Simulation summary

r2SCAN with HSE06 band edges predicts that In on Cd's site in K2CdO2 (Pbcn) (in the growth that favours it most) (remark: further charges may be stable) has a formation energy with the Fermi level at midgap of -0.36 eV.
r2SCAN with HSE06 band edges gives a potassium atom occupying a barium lattice site in barium hexafluorozirconate (Cmme) (at the defect's most favorable μ limit) (remark: further charges may be stable) a formation energy with the Fermi level at midgap of -1.17 eV.
r2SCAN with HSE06 band edges predicts that a magnesium antisite on the tin site in inverse spinel magnesium orthostannate (Imma) (at the defect's most favorable μ limit) (remark: further charges may be stable) has a formation energy with the Fermi level at midgap of 2.81 eV.
r2SCAN with HSE06 band edges gives a fluorine vacancy defect in lithium hexafluorotantalate (R-3) (at the defect's most favorable μ limit) a formation energy with the Fermi level at midgap of -0.59 eV.
r2SCAN with HSE06 band edges gives O vacancy in BaSc2Si3O10 (P21/m) (site 4f at 0.46 0.14 0.17, in the growth that favours it most) (remark: further charges may be stable) a formation energy with the Fermi level at midgap of 0.28 eV.
r2SCAN+rVV10 with HSE06 band edges gives Sn on Te's site in Cs2TeI6 (Fm-3m) (in equilibrium with the phases into which the crystal would decompose) (remark: further charges may be stable) a formation energy with the Fermi level at midgap of -0.02 eV.
r2SCAN with HSE06 band edges predicts that Mg on Nd's site in Nd(IO3)3 (P21/c) (in equilibrium with the phases into which the crystal would decompose) (remark: further charges may be stable) has a formation energy with the Fermi level at midgap of 1.21 eV.
r2SCAN with HSE06 band edges gives the fluorine self-interstitial in BaAgSF (P4/nmm) (at the defect's most favorable μ limit) (remark: further charges may be stable) a formation energy with the Fermi level at midgap of 1.06 eV.
r2SCAN with HSE06 band edges gives a magnesium atom occupying an aluminum lattice site in Ga3AlO6 (R-3) (at the defect's most favorable μ limit) a formation energy with the Fermi level at midgap of 0.72 eV.
r2SCAN with HSE06 band edges predicts that a nickel atom occupying a vanadium lattice site in calcium metavanadate (C2/m) (at the defect's most favorable μ limit) has a formation energy with the Fermi level at midgap of 3.77 eV.
r2SCAN with HSE06 band edges predicts that an antimony vacancy defect in Sr3SbBO3 (P63/mmc) (at the defect's most favorable μ limit) has a formation energy with the Fermi level at midgap of 1.50 eV.
r2SCAN with HSE06 band edges gives C on N's site in Mg2PN3 (Cmc21) (site 4a at 0 0.39 0.12, in the growth that favours it most) a formation energy with the Fermi level at midgap of 1.30 eV.
r2SCAN with HSE06 band edges predicts that Cu vacancy in BiCuOSe (P4/nmm) (in the growth that favours it most) has a formation energy with the Fermi level at midgap of -0.03 eV.
r2SCAN with HSE06 band edges gives lithium in an interstitial position in baddeleyite-type titanium dioxide (at the defect's most favorable μ limit) (remark: further charges may be stable) a formation energy with the Fermi level at midgap of 0.57 eV.
r2SCAN with HSE06 band edges predicts that a nitrogen atom occupying an oxygen lattice site in silver ditungstate (P-1) (2i site at (0.11, 0.14, 1.0), in equilibrium with the host's decomposition products) has a formation energy with the Fermi level at midgap of 4.23 eV.
r2SCAN with HSE06 band edges gives a strontium atom occupying a silver lattice site in fischesserite (Ag3AuSe2) (at the defect's most favorable μ limit) a formation energy with the Fermi level at midgap of 1.02 eV.
r2SCAN with HSE06 band edges gives a gallium antisite on the lanthanum site in Sr2LaGaO5 (Fmmm) (at the defect's most favorable μ limit) a formation energy with the Fermi level at midgap of 1.60 eV.
r2SCAN with HSE06 band edges predicts that interstitial H in Zn4Se3S (P-43m) (in the growth that favours it most) has a formation energy with the Fermi level at midgap of 1.83 eV.
r2SCAN with HSE06 band edges predicts that a nitrogen atom occupying a sulfur lattice site in α-yttrium fluorosulfide (at the defect's most favorable μ limit) has a formation energy with the Fermi level at midgap of 2.29 eV.
r2SCAN with HSE06 band edges predicts that Sb on Ge's site in Cu2CdGeTeS3 (Cm) (in the growth that favours it most) has a formation energy with the Fermi level at midgap of 1.37 eV.
r2SCAN+rVV10 with HSE06 band edges gives an oxygen vacancy defect in CsAgO (I4/mmm) (at the defect's most favorable μ limit) (remark: further charges may be stable) a formation energy with the Fermi level at midgap of 1.57 eV.
r2SCAN with HSE06 band edges predicts that interstitial Cs in CsRb2CdH5 (I4/mcm) (in equilibrium with the phases into which the crystal would decompose) has a formation energy with the Fermi level at midgap of 1.80 eV.
r2SCAN with HSE06 band edges gives a sulfur vacancy defect in CdZnS2 (P-4m2) (at the defect's most favorable μ limit) (remark: further charges may be stable) a formation energy with the Fermi level at midgap of 1.35 eV.
r2SCAN+rVV10 with HSE06 band edges gives the selenium self-interstitial in Ag2SnSe3 (Imm2) (at the defect's most favorable μ limit) (remark: further charges may be stable) a formation energy with the Fermi level at midgap of 0.98 eV.
r2SCAN with HSE06 band edges predicts that an oxygen vacancy defect in ErMoO4Cl (C2/m) (4i site, fractional coordinates 0.46, 0, 0.2, growth regime where this defect forms most readily) (remark: further charges may be stable) has a formation energy with the Fermi level at midgap of 1.21 eV.
r2SCAN with HSE06 band edges predicts that a lithium atom occupying a cadmium lattice site in Cu2CdSiTe2S2 (Fmm2) (at the defect's most favorable μ limit) has a formation energy with the Fermi level at midgap of -0.14 eV.
r2SCAN with HSE06 band edges predicts that In on Rb's site in RbIn5S8 (C2/m) (in the growth that favours it most) (remark: further charges may be stable) has a formation energy with the Fermi level at midgap of -0.08 eV.
r2SCAN with HSE06 band edges gives a magnesium atom occupying a zinc lattice site in zinc selenite (Pnma) (at the defect's most favorable μ limit) a formation energy with the Fermi level at midgap of 0.11 eV.
r2SCAN with HSE06 band edges predicts that the mercury self-interstitial in MgHgO2 (R-3m) (in equilibrium with the host's decomposition products) has a formation energy with the Fermi level at midgap of 4.60 eV.
r2SCAN+rVV10 with HSE06 band edges predicts that a hafnium atom occupying a dysprosium lattice site in Na3DyCl6 (P21/c) (at the defect's most favorable μ limit) (remark: further charges may be stable) has a formation energy with the Fermi level at midgap of -0.62 eV.
r2SCAN+rVV10 with HSE06 band edges gives an aluminum atom occupying a germanium lattice site in Cd2GeSiAs4 (I-4) (at the defect's most favorable μ limit) a formation energy with the Fermi level at midgap of 0.14 eV.
r2SCAN with HSE06 band edges gives a sulfur atom occupying an arsenic lattice site in skutterudite iridium triarsenide (at the defect's most favorable μ limit) a formation energy with the Fermi level at midgap of 0.65 eV.